DFT results

DFT (r2SCAN) predicts that WCrFeAl (F-43m) has an energy above hull of 195 meV/atom, a cohesive energy of 4.88 eV/atom, a states at Fermi level of 0.48 per eV per atom, an unenhanced Sommerfeld coefficient of 4.56 mJ/(mol K²), a density of 10.16 g/cm³ and a formation energy with spin-orbit coupling of 0.055 eV/atom.

DFT (r2SCAN) gives rhombohedral LaPdCuAl (R3m) an energy above hull of 37 meV/atom, a cohesive energy of 4.49 eV/atom, a states at Fermi level of 0.64 per eV per atom, an unenhanced Sommerfeld coefficient of 6.00 mJ/(mol K²) and a density of 6.78 g/cm³.

r²SCAN+rVV10 predicts that orthorhombic Sr2ScGeSe5 (Cmc2_1) has an energy above hull of 58 meV/atom, a cohesive energy of 4.51 eV/atom, a states at Fermi level of 0.06 per eV per atom, an unenhanced Sommerfeld coefficient of 1.17 mJ/(mol K²) and a density of 4.86 g/cm³.

In the lab, Cu2GeTe3 (phase not stated) shows a density of 5.92 g/cm³ and a formation enthalpy of -92 kJ/mol (298 K, EMF). r²SCAN+rVV10 gives Cu2GeTe3 (Cc) an energy above hull of 17 meV/atom, a cohesive energy of 3.40 eV/atom, a states at Fermi level of 0.07 per eV per atom, an unenhanced Sommerfeld coefficient of 0.96 mJ/(mol K²), a density of 6.11 g/cm³ and a formation energy with spin-orbit coupling of -0.090 eV/atom.

DFT (r2SCAN) predicts that YCuAg (C2/m) has an energy above hull of 6 meV/atom, a cohesive energy of 3.90 eV/atom, a states at Fermi level of 0.46 per eV per atom, an unenhanced Sommerfeld coefficient of 3.21 mJ/(mol K²) and a density of 7.34 g/cm³.

DFT (r2SCAN) predicts that SrPdZn (P-6m2) has an energy above hull of 7 meV/atom, a cohesive energy of 3.02 eV/atom, a states at Fermi level of 0.39 per eV per atom, an unenhanced Sommerfeld coefficient of 2.73 mJ/(mol K²) and a density of 5.98 g/cm³.

DFT (r2SCAN) predicts that orthorhombic YFeAl4 (Pmma) has an energy above hull of 42 meV/atom, a cohesive energy of 4.25 eV/atom, a states at Fermi level of 0.37 per eV per atom, an unenhanced Sommerfeld coefficient of 5.28 mJ/(mol K²) and a density of 4.08 g/cm³.

DFT (r2SCAN) predicts that orthorhombic V3Ni4Pt4 (Immm) has an energy above hull of 51 meV/atom, a cohesive energy of 5.43 eV/atom, a states at Fermi level of 1.00 per eV per atom, an unenhanced Sommerfeld coefficient of 25.9 mJ/(mol K²), a density of 13.68 g/cm³ and a formation energy with spin-orbit coupling of -0.397 eV/atom.

DFT (r2SCAN) gives BaMg2PtAl (P4/mmm) an energy above hull of 52 meV/atom, a cohesive energy of 3.51 eV/atom, a states at Fermi level of 0.22 per eV per atom, an unenhanced Sommerfeld coefficient of 2.60 mJ/(mol K²), a density of 5.29 g/cm³ and a formation energy with spin-orbit coupling of -0.555 eV/atom.

r²SCAN+rVV10 gives hexagonal BaPdAs (P6_3/mmc) an energy above hull of 0.0 meV/atom, a cohesive energy of 4.31 eV/atom, a states at Fermi level of 0.61 per eV per atom, an unenhanced Sommerfeld coefficient of 4.35 mJ/(mol K²) and a density of 6.85 g/cm³.

r²SCAN+rVV10 predicts that tetragonal KLiLaTe4 (P4/nmm) has an energy above hull of 14 meV/atom, a cohesive energy of 3.66 eV/atom, a states at Fermi level of 0.29 per eV per atom, an unenhanced Sommerfeld coefficient of 4.69 mJ/(mol K²), a density of 5.31 g/cm³ and a formation energy with spin-orbit coupling of -1.258 eV/atom.

DFT (r2SCAN) gives orthorhombic CaPt2Si4 (Pnma) an energy above hull of 106 meV/atom, a cohesive energy of 5.21 eV/atom, a states at Fermi level of 0.10 per eV per atom, an unenhanced Sommerfeld coefficient of 1.54 mJ/(mol K²), a density of 7.99 g/cm³ and a formation energy with spin-orbit coupling of -0.618 eV/atom.

DFT (r2SCAN) predicts that MnNi5Zn2 (I4/mmm) has an energy above hull of 38 meV/atom, a cohesive energy of 3.87 eV/atom, a states at Fermi level of 0.54 per eV per atom, an unenhanced Sommerfeld coefficient of 10.24 mJ/(mol K²) and a density of 8.72 g/cm³.

DFT (r2SCAN) gives orthorhombic Sc6Pt5Ag (Immm) an energy above hull of 9 meV/atom, a cohesive energy of 5.77 eV/atom, a states at Fermi level of 0.64 per eV per atom, an unenhanced Sommerfeld coefficient of 18.1 mJ/(mol K²), a density of 10.4 g/cm³ and a formation energy with spin-orbit coupling of -1.130 eV/atom.

DFT (r2SCAN) predicts that orthorhombic Sc5Te2 (Cmcm) has an energy above hull of 47 meV/atom, a cohesive energy of 4.27 eV/atom, a states at Fermi level of 0.77 per eV per atom, an unenhanced Sommerfeld coefficient of 12.74 mJ/(mol K²), a density of 4.94 g/cm³ and a formation energy with spin-orbit coupling of -0.743 eV/atom.

DFT (r2SCAN) predicts that orthorhombic ScIrGe2 (Immm) has an energy above hull of 45 meV/atom, a cohesive energy of 5.46 eV/atom, a states at Fermi level of 0.34 per eV per atom, an unenhanced Sommerfeld coefficient of 3.20 mJ/(mol K²), a density of 8.97 g/cm³ and a formation energy with spin-orbit coupling of -0.725 eV/atom.

DFT (r2SCAN) gives Sc4RuIn (C2/c) an energy above hull of 80 meV/atom, a cohesive energy of 4.55 eV/atom, a states at Fermi level of 0.97 per eV per atom, an unenhanced Sommerfeld coefficient of 13.68 mJ/(mol K²) and a density of 4.78 g/cm³.

DFT (r2SCAN) predicts that cubic Co2AlSi (Fm-3m) has an energy above hull of 0.0 meV/atom, a cohesive energy of 4.95 eV/atom, a states at Fermi level of 0.25 per eV per atom, an unenhanced Sommerfeld coefficient of 2.32 mJ/(mol K²) and a density of 6.65 g/cm³.

DFT (r2SCAN) predicts that tetragonal NiCu8 (I4/mmm) has an energy above hull of 7 meV/atom, a cohesive energy of 3.97 eV/atom, a states at Fermi level of 0.31 per eV per atom, an unenhanced Sommerfeld coefficient of 6.66 mJ/(mol K²) and a density of 9.26 g/cm³.

DFT (r2SCAN) predicts that Ca2IrPdN (P4/mmm) has an energy above hull of 47 meV/atom, a cohesive energy of 4.75 eV/atom, a states at Fermi level of 0.32 per eV per atom, an unenhanced Sommerfeld coefficient of 3.75 mJ/(mol K²), a density of 7.01 g/cm³ and a formation energy with spin-orbit coupling of -0.704 eV/atom.

DFT (r2SCAN) predicts that V2Pd9Te (P4/mmm) has an energy above hull of 35 meV/atom, a cohesive energy of 4.29 eV/atom, a states at Fermi level of 0.57 per eV per atom, an unenhanced Sommerfeld coefficient of 16.1 mJ/(mol K²), a density of 10.72 g/cm³ and a formation energy with spin-orbit coupling of -0.244 eV/atom.

DFT (r2SCAN) gives rhombohedral PaTi6Sn4 (R-3m) an energy above hull of 0.0 meV/atom, a cohesive energy of 4.72 eV/atom, a states at Fermi level of 0.62 per eV per atom, an unenhanced Sommerfeld coefficient of 16.2 mJ/(mol K²), a density of 7.42 g/cm³ and a formation energy with spin-orbit coupling of -0.400 eV/atom.

r²SCAN+rVV10 gives monoclinic Hg5In4Cl4 (C2/m) an energy above hull of 61 meV/atom, a cohesive energy of 2.07 eV/atom, a states at Fermi level of 0.15 per eV per atom, an unenhanced Sommerfeld coefficient of 4.7 mJ/(mol K²), a density of 7.46 g/cm³ and a formation energy with spin-orbit coupling of -0.559 eV/atom.

DFT (r2SCAN) gives orthorhombic Ba5Au2Ge2 (Cmce) an energy above hull of 37 meV/atom, a cohesive energy of 3.44 eV/atom, a states at Fermi level of 0.75 per eV per atom, an unenhanced Sommerfeld coefficient of 16.02 mJ/(mol K²), a density of 6.33 g/cm³ and a formation energy with spin-orbit coupling of -0.683 eV/atom.